r2SCAN+rVV10 run on Mg2Ga2S5 (P-3m1) finished: exfoliation energy = 16.1 meV/Å², exfoliation energy = 21 meV/atom, layer ionisation energy = 5.76 eV, layer electron affinity = 3.82 eV, layer thickness between outermost nuclei = 12.05 Å